{"compound": "TlAl3Te5", "space_group": "R3m", "method": "DFT-r2SCAN", "magnetic moment [μB/formula unit]": 0.00}
{"compound": "Mg2Mn2Ti", "space_group": "I4/mmm", "method": "r2SCAN+SOC", "remark": "doubtful; another spin order may be lower", "magnetic moment [μB/formula unit]": 5.57}
{"compound": "MnNiSeS3", "space_group": "Cm", "method": "r2SCAN+rVV10", "remark": "another spin order may be lower", "magnetic moment per formula unit [μB]": 2.64}
{"compound": "Sr3RuFe2O9", "space_group": "P4/mmm", "method": "DFT-r2SCAN", "remark": "other calculations of this phase find no net moment", "magnetic moment [μB/formula unit]": 10.74}
{"compound": "Ta6Ni8Os8Si7", "space_group": "Fm-3m", "method": "DFT-r2SCAN", "total magnetic moment [μB/formula unit]": 0.00}
{"compound": "SrGeF6", "space_group": "R-3m", "method": "DFT-r2SCAN", "magnetic moment per formula unit [μB]": 0.00}
{"compound": "LiHgInSb2", "space_group": "R3m", "method": "r2SCAN+rVV10", "total spin moment per formula unit [μB]": 0.00}
{"compound": "CoNi2Cu", "space_group": "I4/mmm", "method": "PBEsol+SOC", "remark": "another spin order may be lower", "magnetic moment [μB/formula unit]": 2.76}
{"compound": "Pd3HgPbSe2", "space_group": "R-3m", "method": "DFT-r2SCAN", "magnetic moment per formula unit [μB]": 0.00}
{"compound": "CrPt5", "space_group": "Pm", "method": "MS-PBEl", "total magnetic moment per formula unit [μB]": 0.00}
{"compound": "CoAl2", "space_group": "P-3m1", "method": "rVV10", "remark": "other calculations of this phase find no net moment", "net magnetic moment [μB per formula unit]": 0.51}
{"compound": "Ir10Cu4Au16Be10Al5", "space_group": "I4/m", "method": "DFT-r2SCAN", "magnetic moment per formula unit [μB]": 0.00}
{"compound": "Fe2Co3Pt", "space_group": "P4mm", "method": "r2SCAN+rVV10", "remark": "another spin order may be lower", "net moment m per formula unit [μ_B]": 12.05}
{"compound": "La2S3", "space_group": "Pnma", "method": "DFT-r2SCAN", "net moment per formula unit [μB]": 0.00}
{"compound": "Ag2MgF4", "space_group": "I4/mmm", "method": "rev-vdW-DF2", "magnetic moment [μB/formula unit]": 0.00}
{"compound": "KEuPSe4", "space_group": "P21/m", "method": "revPBE+D3", "remark": "in its own antiferromagnetic order", "total magnetic moment per formula unit [μB]": 0.00}
{"compound": "chalcostibite-type CuSbSe2", "method": "r2SCAN+rVV10", "magnetic moment [μB/formula unit]": 0.00}
{"compound": "Fe3Ni3Pt2", "space_group": "Pmmm", "method": "DFT-r2SCAN", "net magnetic moment [μB/formula unit]": 12.54}
{"compound": "Ag3Au2Sn", "space_group": "Fddd", "method": "DFT-r2SCAN", "net moment per formula unit [μB]": 0.00}
{"compound": "PtBr2F2", "space_group": "P21/c", "method": "r2SCAN+rVV10", "magnetic moment [μB per formula unit]": 0.00}
{"compound": "Hf2Zr3Si3B", "space_group": "P63/mcm", "method": "DFT-r2SCAN", "magnetic moment [μB per formula unit]": 0.00}
{"compound": "Te2S5", "space_group": "P42/nmc", "method": "r2SCAN+rVV10", "magnetic moment [μB/formula unit]": 0.00}
{"compound": "RhAuSn2", "space_group": "Pmma", "method": "DFT-r2SCAN", "total magnetic moment [μB per formula unit]": 0.00}
{"compound": "KTlFe2O4", "space_group": "R-3", "method": "r2SCAN+U", "magnetic moment [μB/formula unit]": 0.00}
{"compound": "Na2InAlGe4", "space_group": "Cc", "method": "r2SCAN+rVV10", "total spin moment per formula unit [μB]": 0.00}
{"compound": "Mg2Ag5Sn", "space_group": "Pbam", "method": "DFT-r2SCAN", "net moment [μB/formula unit]": 0.00}
{"compound": "GdNi2Ga9", "space_group": "P6/mmm", "method": "PBE+U", "remark": "another spin order may be lower", "magnetic moment [μB per formula unit]": 7.55}
{"compound": "CsCaAs", "space_group": "P4/nmm", "method": "DFT-r2SCAN", "magnetic moment per formula unit [μB]": 0.00}
{"compound": "Ba2CuTeO6", "space_group": "I4/mmm", "method": "DFT-HSE06", "total spin moment per formula unit [μB]": 0.00}
{"compound": "CaGe", "space_group": "Cmcm", "method": "DFT-r2SCAN", "net moment m per formula unit [μ_B]": 0.00}
{"compound": "CaBeC", "space_group": "P4/nmm", "method": "r2SCAN+rVV10", "magnetic moment [μB per formula unit]": 0.00}
{"compound": "EuPd5", "space_group": "P6/mmm", "method": "PBEsol+SOC", "remark": "another spin order may be lower", "magnetic moment [μB per formula unit]": 6.44}